Task: estimate the DFT-PBE result for chalcopyrite zinc germanium diarsenide (I-42d, tetragonal).
Answer: G_iso 37.2 GPa, Young's modulus of a randomly oriented polycrystal 92.4 GPa, aggregate Poisson's ratio 0.241, elastic stiffness constant C11 93.6 GPa, elastic stiffness constant C12 41.9 GPa and elastic stiffness constant C13 42.6 GPa

Q: What does r²SCAN+U give for Ca2CoO4 (Immm)?
A: The D_calc is 4.24 g/cc.